Simulation summary

When In2Ga3P2Sb3 (R3m) is calculated with r2SCAN meta-GGA, the volume of the unit cell (hexagonal axes) is 829.8 Å³ and the number of formula units Z is 3.